Formula, Symmetry, Method, Result
Mg2IrAl3, P63/mmc, r2SCAN, unscreened plasma energy of free electrons 4.56 eV; least unscreened plasma energy over polarisations 4.09 eV; lowest plasmon 16.84 eV; sunlight absorbed by an opaque piece 41 %; daylight through a 10 nm film 21 %; width of hyperbolic range 0.00 eV
La₂RhGe₃, Pmm2, r2SCAN, unscreened plasma energy of free electrons 2.59 eV; least unscreened plasma energy over polarisations 1.94 eV; lowest plasmon 13.75 eV; sunlight absorbed by an opaque piece 47 %; daylight through a 10 nm film 24 %; width of hyperbolic range 0.00 eV
Ir₃Te₂Se₄, C2/m, r2SCAN, unscreened plasma energy of free electrons 2.06 eV; least unscreened plasma energy over polarisations 1.19 eV; lowest plasmon 21.35 eV; sunlight absorbed by an opaque piece 53 %; daylight through a 10 nm film 21 %; width of hyperbolic range 0.00 eV
Ba₂BiIrO₆, Fm3̄m, r2SCAN, unscreened plasma energy of free electrons 0.87 eV; lowest plasmon 0.72 eV; width of clear window above plasmon 1.58 eV; sunlight absorbed by an opaque piece 77 %; daylight through a 10 nm film 75 %; mean interband ε2 from 800 to 2500 nm 0.69
Zr3Cu4Ge2, P-62m, r2SCAN, unscreened plasma energy of free electrons 2.08 eV; least unscreened plasma energy over polarisations 2.01 eV; lowest plasmon 16.61 eV; sunlight absorbed by an opaque piece 48 %; daylight through a 10 nm film 20 %; width of hyperbolic range 0.00 eV
Mg₃Ni₂Ga, Fd3̄m, r2SCAN, unscreened plasma energy of free electrons 4.26 eV; plasmonic quality −ε1/ε2 at 633 nm 0.49; sunlight absorbed by an opaque piece 34 %; daylight through a 10 nm film 20 %; mean interband ε2 from 800 to 2500 nm 31
Rh₄CuZn₃, I4/mmm, r2SCAN, unscreened plasma energy of free electrons 5.51 eV; least unscreened plasma energy over polarisations 5.18 eV; lowest plasmon 19.10 eV; plasmonic quality −ε1/ε2 at 633 nm 0.22; sunlight absorbed by an opaque piece 33 %; daylight through a 10 nm film 30 %
Sr₂Rh₂Sn₃, C2/m, r2SCAN, unscreened plasma energy of free electrons 3.53 eV; least unscreened plasma energy over polarisations 3.12 eV; lowest plasmon 12.70 eV; sunlight absorbed by an opaque piece 49 %; daylight through a 10 nm film 32 %; width of hyperbolic range 0.00 eV
Zr₆Co₂Ru, Immm, r2SCAN, unscreened plasma energy of free electrons 2.22 eV; least unscreened plasma energy over polarisations 2.16 eV; lowest plasmon 17.10 eV; sunlight absorbed by an opaque piece 40 %; daylight through a 10 nm film 15 %; width of hyperbolic range 0.00 eV
Ca₂Au₃ZnGa₄, P4̄m2, r2SCAN, unscreened plasma energy of free electrons 6.07 eV; least unscreened plasma energy over polarisations 5.46 eV; lowest plasmon 11.89 eV; plasmonic quality −ε1/ε2 at 633 nm 0.40; sunlight absorbed by an opaque piece 30 %; daylight through a 10 nm film 27 %
Sc₂MgRh₂, Immm, r2SCAN, unscreened plasma energy of free electrons 4.29 eV; least unscreened plasma energy over polarisations 3.82 eV; lowest plasmon 10.04 eV; sunlight absorbed by an opaque piece 44 %; daylight through a 10 nm film 26 %; width of hyperbolic range 0.00 eV
AgTe2, P63/mmc, r2SCAN+rVV10, unscreened plasma energy of free electrons 3.98 eV; least unscreened plasma energy over polarisations 3.76 eV; lowest plasmon 13.51 eV; plasmonic quality −ε1/ε2 at 633 nm 0.26; sunlight absorbed by an opaque piece 50 %